Computed values

Crystal & Space group & System & Functional & Remark & Result \\
\hline
lithium magnesium ruthenium hydride LiMg$_{2}$RuH$_{7}$ & P6$_{3}$/mmc, hexagonal & point defect Mg$_{Li}$ & r²SCAN with HSE06 band edges & - & transition level above valence band (+1/0) 4.50 eV; transition level below conduction band (+1/0) 0.05 eV \\
wurtzite aluminium arsenide & - & point defect Ti$_{Al}$ & HSE06 hybrid DFT & - & transition level above valence band (+1/0) 0.56 eV; transition level below conduction band (+1/0) 1.84 eV; transition level above valence band (0/-1) 1.64 eV; transition level below conduction band (0/-1) 0.75 eV \\
monoclinic zirconium(IV) oxide & P2$_{1}$/c, monoclinic & C$_{O}$-Ge$_{Zr}$ associate & PBE0 & some electrons of C_O–Ge_Zr(-4) may be the host's own & transition level above valence band (-2/-4) 5.23 eV \\
gallium mononitride & - & Ge$_{Ga}$-H$_{i}$ associate & r2SCAN meta-GGA & - & transition level above valence band (+2/0) 1.64 eV \\